First-principles data

| crystal | symmetry | system | method | remark | result |
|---|---|---|---|---|---|
| HfPtPdCu | No. 119 | - | MACE-MPA-0 (machine-learned potential) | - | atomic volume 16 Å³/atom |
| Sr₃In₂Sn₉ | No. 71 | - | DFT-r2SCAN | - | E_form -0.3 eV atom⁻¹ |
| Ba₂MgIn₃ | No. 8 | under biaxial strain of +0.75% in the (001) plane | SevenNet-l3i5 (machine-learned potential) | without LO-TO splitting | highest phonon wavenumber at q = 0 (without LO–TO splitting) 184 cm⁻¹ |
| Sc4InGaON5 | Cm | far pair | DFT-HSE06 | doubtful: it includes the strain energy of another functional's geometry | E_int of the pair (< 0 for attraction) 0.168 eV |
| ordered RhGe₀.₂₅Si₀.₇₅ | No. 6 | - | DFT-r2SCAN | - | E_form -0.8 eV atom⁻¹ |
| YSc₅ | No. 8 | - | DFT-r2SCAN | - | ⟨V_Bader⟩(Y) 26.6 Å3; ⟨V_Bader⟩(Sc) 25.2 Å3 |
| Sr₆ScGa(BO₃)₆ | No. 148 | hole transport | r2SCAN + spin-orbit coupling | The holes are so heavy that they may hop rather than move in bands, which the calculation assumes | Seebeck coefficient at room temperature and a carrier concentration of 1e+18 cm⁻³ 812 μV/K; Seebeck coefficient at room temperature and a carrier concentration of 1e+19 cm⁻³ 614 μV/K; Seebeck coefficient at room temperature and a carrier concentration of 1e+20 cm⁻³ 416 μV/K; Seebeck coefficient at room temperature and a carrier concentration of 1e+21 cm⁻³ 220 μV/K |
| UNp2Pu3N6 | C2/m | - | DFT-r2SCAN | - | computed E_gap 0.0 eV |